{"compound": "ordered Cd0.5Zn0.5Te", "space_group": "R3m", "system": "point defect V_Cd, defect formation energy minimized over growth conditions", "method": "r2SCAN+rVV10 with HSE06 band edges", "remark": "further charges may be stable", "formation energy with Fermi level at valence band top (charge +3) [eV]": 2.27, "formation energy with Fermi level at valence band top (charge +2) [eV]": 2.07, "formation energy with Fermi level at valence band top (charge +1) [eV]": 1.84, "formation energy with Fermi level at valence band top (charge 0) [eV]": 1.77, "formation energy with Fermi level at valence band top (charge -2) [eV]": 2.33}
{"compound": "GaAs", "system": "point defect As_i, defect formation energy minimized over growth conditions", "method": "r2SCAN with HSE06 band edges", "formation energy with Fermi level at valence band top (charge +3) [eV]": 3.54, "formation energy with Fermi level at valence band top (charge +2) [eV]": 3.47, "formation energy with Fermi level at valence band top (charge +1) [eV]": 3.49, "formation energy with Fermi level at valence band top (charge 0) [eV]": 3.82, "formation energy with Fermi level at valence band top (charge -1) [eV]": 4.84, "formation energy with Fermi level at valence band top (charge -2) [eV]": 6.74}
{"compound": "hexagonal CdTe", "system": "point defect N_Te, defect formation energy minimized over growth conditions", "method": "r2SCAN+rVV10 with HSE06 band edges", "formation energy with Fermi level at valence band top (charge 0) [eV]": 3.58, "formation energy with Fermi level at valence band top (charge -1) [eV]": 3.65}
{"compound": "BaSr2O3", "space_group": "P-3m1", "system": "point defect Sr_i, defect formation energy minimized over growth conditions", "method": "r2SCAN with HSE06 band edges", "remark": "further charges may be stable", "formation energy with Fermi level at valence band top (charge 0) [eV]": 6.13}
{"compound": "ordered Sc0.5Al0.5N", "space_group": "Pmc21", "system": "point defect Al_N, Wyck. 2a, frac. coords. 0 0.18 0.56, most defect-favoring growth limit", "method": "r2SCAN with HSE06 band edges", "remark": "further charges may be stable", "formation energy with Fermi level at valence band top (charge +4) [eV]": -5.01, "formation energy with Fermi level at valence band top (charge +3) [eV]": -3.33, "formation energy with Fermi level at valence band top (charge +2) [eV]": -0.95, "formation energy with Fermi level at valence band top (charge +1) [eV]": 2.16, "formation energy with Fermi level at valence band top (charge 0) [eV]": 4.96, "formation energy with Fermi level at valence band top (charge -1) [eV]": 8.13}
{"compound": "Ti2SnO6", "space_group": "P-31m", "system": "point defect Sn_Ti, defect formation energy minimized over growth conditions", "method": "r2SCAN with HSE06 band edges", "formation energy with Fermi level at valence band top (charge 0) [eV]": 0.67}
{"compound": "AgCuIn2S4", "space_group": "I-42m", "system": "point defect S_i, defect formation energy minimized over growth conditions", "method": "r2SCAN with HSE06 band edges", "remark": "further charges may be stable", "formation energy with Fermi level at valence band top (charge 0) [eV]": 1.73}
{"compound": "orthorhombic ZnSiN2", "space_group": "Pna21", "system": "Li on Zn's site, in the growth that favours it most", "method": "r2SCAN with HSE06 band edges", "remark": "further charges may be stable", "formation energy with Fermi level at valence band top (charge 0) [eV]": 2.30, "formation energy with Fermi level at valence band top (charge -1) [eV]": 3.10}
{"compound": "CsAgO", "space_group": "I4/mmm", "system": "point defect H_i, defect formation energy minimized over growth conditions", "method": "r2SCAN+rVV10 with HSE06 band edges", "formation energy with Fermi level at valence band top (charge +1) [eV]": 0.32, "formation energy with Fermi level at valence band top (charge -1) [eV]": 4.63}
{"compound": "Al5C3N", "space_group": "P63/mmc", "system": "point defect N_Al, Wyckoff position 4f (1/3, 2/3, 0.05), most favorable growth conditions for the defect", "method": "r2SCAN with HSE06 band edges", "remark": "further charges may be stable", "formation energy with Fermi level at valence band top (charge 0) [eV]": 5.74, "formation energy with Fermi level at valence band top (charge -1) [eV]": 7.63, "formation energy with Fermi level at valence band top (charge -2) [eV]": 9.10, "formation energy with Fermi level at valence band top (charge -3) [eV]": 10.76, "formation energy with Fermi level at valence band top (charge -4) [eV]": 12.45}
{"compound": "BaAl2Ge2O8", "space_group": "C2/c", "system": "O vacancy, site 8f at 0.05 0.12 0.99, in the growth that favours it most", "method": "r2SCAN with HSE06 band edges", "remark": "further charges may be stable", "formation energy with Fermi level at valence band top (charge +1) [eV]": -0.41, "formation energy with Fermi level at valence band top (charge 0) [eV]": 1.51}
{"compound": "YOF", "space_group": "P21/c", "system": "point defect V_F, defect formation energy minimized over growth conditions", "method": "r2SCAN with HSE06 band edges", "remark": "further charges may be stable", "formation energy with Fermi level at valence band top (charge +1) [eV]": -3.74, "formation energy with Fermi level at valence band top (charge -1) [eV]": 5.96}